Compound	Symmetry	Theory	Result
B₉HgMo₉	Imma	r2SCAN	cell volume V 833.7 Å³; number of formula units Z 4
LaPd₄Zn₂	I4/mmm	PET-OMat-S (machine-learned potential)	cell volume 246.7 Å³; number of atoms in the cell 14